PET-MAD-S 1.6 (machine-learned potential) run on orthorhombic Cd₂ZnAl₃La₆ in Cmmm finished: maximum phonon frequency at Γ (simulation cell) = 204.1 1/cm, La₂AlCd–La₂AlZn mixing energy (P4/mmm endmembers as reference) = 6.496 meV atom⁻¹
r²SCAN run on tetragonal RbBrF in I4/mmm finished: maximum phonon frequency at Γ (simulation cell) = 288.4 1/cm